Calculated properties

Crystal	Space group	Case	Theory	Remark	Result	measured
tetragonal MnNi4 (110) surface	I4/m	half a layer of Mn termination above Ni	r²SCAN	-	E_surf 2.44 J/m2	-
tetragonal NaAgPo	P4/nmm	-	rSCAN	-	V/N 27.4 Å³/atom	-
ZrCoSb	P-62m	-	r²SCAN	-	largest local moment 1.10 μB; saturation magnetic polarisation J_s 0.00 T; magnitude of the spin polarization at the Fermi level 0.00 %; lowest energy among non-FM spin configurations, referenced to FM -20 meV per magnetic atom	-
monoclinic Rb2AgInBr4	P2/m	-	r²SCAN	-	ε_∞ (isotropic average) 3.446; long-wavelength index of refraction (isotropic average) 1.857	-
monoclinic Ta2NbSe6	C2/m	-	r2SCAN+rVV10	-	worst-axis resistivity scaling figure of merit ρ_0 × λ 113 ×10⁻¹⁶ Ω m²	-
tetragonal FrIF4	I4/mcm	-	r²SCAN	-	⟨q_Bader⟩(Fr) 0.97 e; ⟨q_Bader⟩(I) 1.90 e; ⟨q_Bader⟩(F) -0.72 e	-
CuGaSe2(103) [I-42d] with a Cs2S(100) [Pnma] overlayer	-	-	r2SCAN+rVV10	-	ideal work of separation (W_sep) 0.482 J/m2; closest atomic contact across the interface 2.10 Å; potential step due to the interface dipole -2.03 eV	-
WAlB4	Immm	-	r²SCAN	-	interband imaginary permittivity ε″ at 3 eV 12; interband imaginary permittivity ε″ at 5 eV 13	-
tetragonal Rh4Pd2In2C	P4/mmm	-	r²SCAN	-	intraband plasma frequency 3.50 eV; Fermi-surface rms average of v_F 2.94 ×10⁵ m/s; ρλ 12.7 ×10⁻¹⁶ Ω m²; minimum unscreened plasma frequency 3.43 eV; Drude plasma energy (maximum over directions) 3.53 eV; resistivity scaling figure of merit ρλ for the best axis 12.4 ×10⁻¹⁶ Ω m²	-
monoclinic C11H9ClO4	P2_1	-	HSE	-	computed bandgap energy 2.93 eV	-
LaS–CdTe(001) interface	-	-	r2SCAN with HSE06 band edges	this method failed its lab check	electron barrier height 0.24 eV; hole barrier height 1.00 eV	-
orthorhombic InSbS3	Pnma	-	AMSET without the carriers' screening of phonons (r2SCAN's bands fitted to HSE06's, with spin-orbit coupling)	-	polar optical phonon (POP) fraction of intrinsic hole scattering at 900 K 93 %; best-to-worst-axis S²σ ratio at 900 K from AMSET, at the hole concentration that maximises the best-axis S²σ 2.9; maximum p-type power factor along the best axis at 900 K from AMSET 9.9 μW/(cm K²); AMSET electrical conductivity at 900 K for a hole concentration of 10¹⁹ cm⁻³ 2 S/cm; AMSET-calculated mobility at 900 K for a hole concentration of 10¹⁹ cm⁻³ 1 cm2/V·s	-
orthorhombic MgPd5Au6	Immm	-	r²SCAN	-	intraband plasma frequency 5.39 eV; Fermi-surface rms average of v_F 7.68 ×10⁵ m/s; ρλ 13.9 ×10⁻¹⁶ Ω m²; minimum unscreened plasma frequency 4.95 eV; Drude plasma energy (maximum over directions) 5.75 eV; resistivity scaling figure of merit ρλ for the best axis 12.6 ×10⁻¹⁶ Ω m²	-
hexagonal U3TiGe5 (10-10) surface	P6_3/mcm	-	RPBE	-	DFT-RPBE adsorption energy E_ads of C 2.05 eV	-
tetragonal RbMg4Sb3	P4/mmm	-	r2SCAN+rVV10	-	VB1–VB2 splitting 0.10 eV	-
orthorhombic ordered W0.25Mo0.75B	Imm2	-	r²SCAN	-	B_0 334 GPa	-
orthorhombic ErFeC2	Amm2	-	LDA+U	-	net magnetization 0.82 μB per atom	-
tetragonal MgCdPbZnSe4	I-4	under uniaxial strain of -1% in the [110] direction	GGA-PBEsol	-	frequency of the lowest Γ-point optical mode (negative values denote imaginary frequencies) 37.50 1/cm; ε_∞ (isotropic average) 7.197; long-wavelength index of refraction (isotropic average) 2.683	-
Co2AlSi2(0001) [P-3m1] with a Mo5Ge3(110) [I4/mcm] overlayer	-	-	r2SCAN+rVV10	-	ideal work of separation (W_sep) 3.53 J/m2; closest atomic contact across the interface 2.38 Å; contact potential -0.637 eV	-
tetragonal TeSeO4 (201) surface	P4_2/m	-	r2SCAN+rVV10	-	E_surf 0.46 J/m2	-
tetragonal CoFe2F8	I-42m	-	r2SCAN+U	-	net magnetization 0.00 μB per atom	-
rhombohedral CaSnS3	R-3c	-	r2SCANh+SOC	-	computed bandgap energy 1.22 eV	CaSnS3 (orthorhombic, Pnma): band gap 1.72 eV (film)
tetragonal TiNiAl5	P4/mmm	-	r²SCAN	-	Ni–Al nearest-neighbor distance 2.42 Å; shortest Al–Al distance 2.65 Å; Ti–Al nearest-neighbor distance 2.79 Å	-
rhombohedral CeY3Pa4C8	R-3m	-	HSE	-	heat of formation -0.54 eV atom⁻¹	-